1. triclinic HZO (101) [baddeleyite (-101)]/orthorhombic SrGd2O4 (001) heterointerface: r2SCAN+rVV10 with HSE06 band edges (remark: 4f levels left out) valence band step from SrGd2O4 to HfZrO4 0.163 eV, conduction band step from SrGd2O4 to HfZrO4 0.443 eV
2. tetragonal calcium molybdate (001)/kesterite-type CZTS (001) heterointerface, fit 2: r2SCAN+rVV10 with HSE06 band edges valence band step from Cu2ZnSnS4 to CaMoO4 -3.41 eV, conduction band step from Cu2ZnSnS4 to CaMoO4 0.0809 eV
3. tetragonal barium molybdate (001)/trigonal barium antimonate (10-12) heterointerface: r2SCAN+rVV10 with HSE06 band edges valence band step from BaSb2O6 to BaMoO4 0.00427 eV, conduction band step from BaSb2O6 to BaMoO4 0.664 eV
4. orthorhombic Sr2Sn (100)/orthorhombic rhodium(III) oxide (100) heterointerface: r2SCAN+rVV10 with HSE06 band edges valence band step from Rh2O3 to Sr2Sn 1.29 eV, conduction band step from Rh2O3 to Sr2Sn -0.741 eV
5. anticotunnite cesium sulfide (100)/t-HfO2 (100) heterointerface: r2SCAN+rVV10 with HSE06 band edges valence band step from HfO2 to Cs2S 1.93 eV, conduction band step from HfO2 to Cs2S -1.15 eV
6. orthorhombic germanium monosulfide (100)/B3 aluminum antimonide (110) heterointerface: r2SCAN+rVV10 with HSE06 band edges valence band step from AlSb to GeS -0.829 eV, conduction band step from AlSb to GeS -0.694 eV
7. R-3c Fe2O3(10-11) on P42/mnm SnO2(100): r2SCAN+rVV10 with HSE06 band edges valence band step from SnO2 to Fe2O3 1.57 eV, conduction band step from SnO2 to Fe2O3 2.16 eV
8. orthorhombic cadmium diphosphide (110)/monoclinic HZO (10-2) [ferroelectric hafnia (210)] heterointerface: r2SCAN+rVV10 with HSE06 band edges valence band step from HfZrO4 to CdP2 3.08 eV, conduction band step from HfZrO4 to CdP2 -0.53 eV
9. orthorhombic molybdenum trioxide (100)/trigonal calcium magnesium nitride (0001) heterointerface: r2SCAN+rVV10 with HSE06 band edges valence band step from CaMg2N2 to MoO3 -3.17 eV, conduction band step from CaMg2N2 to MoO3 -3.27 eV
10. zinc-blende boron nitride (100)/tetragonal BaCu2O2 (001) heterointerface: r2SCAN+rVV10 with HSE06 band edges valence band step from BaCu2O2 to BN -0.425 eV, conduction band step from BaCu2O2 to BN 2.78 eV
11. trigonal MgO2H2 (0001)/6H silicon carbide (0001)B heterointerface: r2SCAN+rVV10 with HSE06 band edges valence band step from SiC to MgO2H2 -4.16 eV, conduction band step from SiC to MgO2H2 -0.535 eV
12. cubic aluminum phosphide (100)/orthorhombic perovskite neodymium scandate (101) heterointerface, fit 3: r2SCAN+rVV10 with HSE06 band edges (remark: 4f levels left out) valence band step from NdScO3 to AlP 2.52 eV, conduction band step from NdScO3 to AlP -1.33 eV